1. MgCoPt6O12 [Pmmm]: PBEsol+DMFT at 600 K with no U on the anions photon energy at which an insulator's absorption reaches 5 per μm by DMFT 0.8 eV, absorption coefficient at 633 nm by DMFT 19.7 per μm, reflectance at 633 nm by DMFT 36 %, gap of the paramagnet in DMFT's optics 0.5 eV, solar absorptance of an insulator's 200 nm film by DMFT 83 %